First-principles data

Q: What does r2SCAN+rVV10 give for SrLaAuTeSe2 in Cmcm?
A: The nearest neighbours (Au–Se) is 2.63 Å, the nearest neighbours (Au–Te) is 2.79 Å, the nearest neighbours (La–Se) is 3.03 Å and the nearest neighbours (Sr–Se) is 3.19 Å.